Computed values

MgCdTe₂ in I4̄2d by PBEsol → volume of the unit cell 541.3 Å³, number of formula units Z 4, volume per atom 33.83 Å³
SrEuPI in C2/m by r²SCAN → volume of the unit cell (Z = 4) 535.7 Å³
CdSiCSe in P3m1 by PBEsol → volume of the unit cell (Z = 1) 78.24 Å³, volume per atom 19.56 Å³
TbH3 in P-3c1 by r²SCAN → volume of the unit cell (24 atoms) 232.6 Å³, volume per atom 9.690 Å³
Mn₅Ru in Amm2 by PBEsol → volume of the unit cell (Z = 2) 130.6 Å³, volume per atom 10.88 Å³
BaPb₂Co₃Ge₃O₁₂ in P6₃ by r2SCAN+U → volume of the unit cell (Z = 2) 636.7 Å³
PtNiSi in F4̄3m by SevenNet-l3i5 (machine-learned potential) → volume of the unit cell 169.6 Å³, number of formula units Z 4
TaRuPd₂ in P4/mmm by r²SCAN → volume of the unit cell 59.56 Å³, number of atoms in the cell 4